Calculated properties

## trigonal Ti₅SSe₉ [P3m1, trigonal]
HISS+SOC results
calculated bandgap energy: 0.00 eV

## trigonal TlCeMgBr₆ [P3̄1c, trigonal]
r2SCAN+U results
calculated bandgap energy: 2.13 eV

## orthorhombic WPdPt [Cmcm, orthorhombic]
DFT (PBEsol) results
calculated bandgap energy: 0.00 eV

## KGeON [Pca21]
HSE06 hybrid DFT results
calculated bandgap energy: 4.47 eV